Simulation summary

## FrTl4F5 in C2/m
r²SCAN results
electron density of states mass: 1.5 m_e
effective density of conduction states at 300 K: 4.8e+19 per cm³
distance to the next conduction band: 0.52 eV
hole mass: 1.4 m_e
hole density of states mass: 3.6 m_e
effective density of valence states at 300 K: 1.7e+20 per cm³

## TaNbZnNi in P4mm
r²SCAN results
volume: 15 Å³ per atom

## melt-quenched amorphous Hf$_{0.54}$Al$_{0.46}$O$_x$N$_y$ (N/(N+O) = 0.44)
r2SCAN+rVV10 results
remark: a learned potential made the glass
density: 7.35 g/cm³

## Ca4SbPO in I4mm
r²SCAN results
electronic permittivity: 7.01
ionic permittivity: 12.9
refractive index: 2.65
birefringence: 0.074
reflectance below the gap: 0.204
electronic polarisability: 26.6 Å³ per formula unit